Simulation summary

## CuPtNiGa in F-43m
GGA-PBE results
unit cell volume: 211.8 Å³
number of formula units Z: 4

## cubic As1 Pd1 Se1 in P2$_1$3, #198
r²SCAN results
unit cell volume (12 atoms): 231.7 Å³

## trigonal As1 Ga1 In1 Sb1 in P3m1, #156
GGA-PBEsol results
unit cell volume: 113.6 Å³
number of formula units Z: 1
volume per atom: 28.41 Å³

## monoclinic Al4 W1 in Cm, #8
r²SCAN results
unit cell volume: 475.5 Å³
number of atoms in the cell: 30

## trigonal Hg1 Pb1 Se2 in P3m1, #156
GGA-PBEsol results
unit cell volume (Z = 1): 132.9 Å³
volume per atom: 33.22 Å³

## orthorhombic Br3 Cl3 Cs2 Sn1 in Fmm2, #42
DFT-LDA results
unit cell volume (36 atoms): 1091 Å³

## trigonal C3 Hf1 Nb2 in P$\bar{3}$m1, #164
r²SCAN results
unit cell volume (6 atoms): 69.78 Å³

## keatite (silicon dioxide)
non-SCC DFTB (tight binding) results
unit cell volume (Z = 12): 482.9 Å³
volume per atom: 13.41 Å³